DFT results

magnesium zirconium oxide (Mg2ZrO4) (C2/m), Co interstitial (Co_i)
functional: r²SCAN, against HSE06's band edges
defect's donor level, below the conduction-band bottom: 0.79 eV
defect's acceptor level, above the valence-band top: 5.19 eV
defect's deepest level, from the nearer band edge: 2.60 eV

monolayer Sb2Te3 on NbC(100)
functional: r²SCAN+rVV10
remark: the sheet didn't stay whole
unrelaxed work of separation: 0.663 J/m²
spacing: 2.99 Å
work function of the contact: 3.76 eV
change of vacuum level on adding the sheet: 0.389 eV

Co4Ru3Al (Cm)
functional: MACE-MPA-0 (machine-learned potential)
bulk modulus: 223 GPa

SbSiTe3 (R-3), (10-14)-oriented surface, top layer Te, then Te, Sb and Si
functional: r²SCAN+rVV10
surface energy: 0.33 J/m2